Calculated properties

When Pt₅Cu₄Zn (P4/mmm) is calculated with DFT (r2SCAN) (remark: metallic, and in good metals electrons carry most of the heat), the Pugh's ductility index (B/G) is 3.18, the longitudinal wave speed c_L is 4.36 km s⁻¹, the transverse speed of sound is 2.05 km s⁻¹, the average sound velocity is 2.31 km s⁻¹, the Debye temperature is 288 K and the minimum phonon thermal conductivity is 0.83 W m-1 K-1.
When Pd₈Al (I4/mmm) is calculated with DFT (r2SCAN) (remark: metallic, and in good metals electrons carry most of the heat), the Pugh's ductility index (B/G) is 3.83, the longitudinal wave speed c_L is 4.76 km s⁻¹, the transverse speed of sound is 2.09 km s⁻¹, the average sound velocity is 2.36 km s⁻¹, the Debye temperature is 287 K and the minimum phonon thermal conductivity is 0.83 W m-1 K-1.